Computed values

Compound	Space group	Method	Total magnetic moment [μB/formula unit]
tetragonal Pt2MnMg	No. 139	r2SCAN	0.00